First-principles data

LiNiTaO₄ (C2) was studied in r2SCAN (remark: another spin order may be lower), where its total magnetic moment equals 1.00 μB/formula unit.
Within HSE06, YAlTeO₆ (P312) is found to have a total magnetic moment of 0.00 μB/formula unit.
ZrTi₄C₅ (I4/m) was studied in r2SCAN, where its total magnetic moment equals 0.00 μB/formula unit.
Within r2SCAN, Ti₃MnCo₄ (Im3̄m) is found to have a total magnetic moment of 6.75 μB/formula unit.
Within r2SCAN, K₂BaHfW₂O₉ (P3m1) is found to have a total magnetic moment of 0.00 μB/formula unit.
CePt (Cmcm) was studied in r2SCAN, where its total magnetic moment equals 1.1 μB/formula unit.
RhGeTe (Pbca) was studied in r2SCAN+rVV10, where its total magnetic moment equals 0.00 μB/formula unit.
InPb (P4/mmm) was studied in r2SCAN, where its total magnetic moment equals 0.00 μB/formula unit.
Within r2SCAN, Ca2CdZnS4 (I-42m) is found to have a total magnetic moment of 0.00 μB/formula unit.
Within r2SCAN, Y4Sc7ZrO16 (Pm) (remark: the magnetic order is undecided) is found to have a total magnetic moment of 1.38 μB/formula unit.
Within r2SCAN, Pd₁₄GaSi (P4/mmm) is found to have a total magnetic moment of 0.00 μB/formula unit.
MnP (P6₃/mmc) was studied in LAK (remark: other calculations of this phase find no net moment), where its total magnetic moment equals 2.81 μB/formula unit.
PtBi₂ (Fm3̄m) was studied in r2SCAN, where its total magnetic moment equals 0.00 μB/formula unit.
Within HSE06+D3, Ba₃Lu₂Au₂O₅ (I4/mmm) is found to have a total magnetic moment of 0.00 μB/formula unit.
U₃(BO₃)₂Cl₁₂ (R3̄) was studied in r2SCAN+rVV10, where its total magnetic moment equals 0.00 μB/formula unit.
Within r2SCAN, CsLi₃O₂ (P3̄m1) is found to have a total magnetic moment of 0.00 μB/formula unit.
RbCrCl₃ (C2/m) was studied in r2SCAN+rVV10, where its total magnetic moment equals 0.00 μB/formula unit.
Within r2SCAN+rVV10, NbOBr3 (P-421m) is found to have a total magnetic moment of 0.00 μB/formula unit.
Within r2SCAN, NaDyW2O8 (I-4) (remark: 4f moments left out) is found to have a total magnetic moment of 0.00 μB/formula unit.
Within r2SCAN, Li₇B₄AsO₁₂ (P2) is found to have a total magnetic moment of 0.00 μB/formula unit.
Within r2SCAN+rVV10, In₃SbS₄ (P1̄) is found to have a total magnetic moment of 0.00 μB/formula unit.
Zr₅Sn₃B (P6₃/mcm) was studied in r2SCAN+rVV10, where its total magnetic moment equals 0.00 μB/formula unit.
CsAlS₂ (C2/c) was studied in r2SCAN, where its total magnetic moment equals 0.00 μB/formula unit.
Within r2SCAN+rVV10, Cs₂NiFeO₄ (Cm) is found to have a total magnetic moment of 2.0 μB/formula unit.